Simulation summary

| formula | space group | functional | result |
|---|---|---|---|
| tetragonal Rb2CdGeTe4 | I-42m, no. 121 | PBEsol | volume of the conventional unit cell (16 atoms) 545.5 Å³ |
| tetragonal Lu3MgAs3Te | P4/nmm, no. 129 | r²SCAN+rVV10 | volume of the conventional unit cell (Z = 2) 376.8 Å³ |
| monoclinic lanthanum yttrium copper oxide (LaYCu2O4) | P2/m, no. 10 | LDA | volume of the conventional unit cell 127.6 Å³; number of formula units Z 1 |
| monoclinic SiO2 | C2/c, no. 15 | PET-MAD-S 1.6 (machine-learned potential) | volume of the conventional unit cell 346.4 Å³; number of formula units Z 8; volume per atom 14.43 Å³ |
| tetragonal intermetallic Nb2Ga3Al3 | P-4m2, no. 115 | r²SCAN | volume of the conventional unit cell 124.5 Å³; number of formula units Z 1 |
| cubic titanium germanide (Ti3Ge) | Pm-3m, no. 221 | optPBE-vdW | volume of the conventional unit cell 64.70 Å³; number of atoms in the cell 4 |
| V3PdCu3Mg | P4mm | LDA | volume of the conventional unit cell (Z = 1) 102.4 Å³ |
| rhombohedral potassium cadmium phosphide (K4CdP2) | R-3m, no. 166 | r²SCAN+rVV10 | volume of the conventional unit cell (hexagonal axes, Z = 3) 742.4 Å³; volume per atom 35.35 Å³ |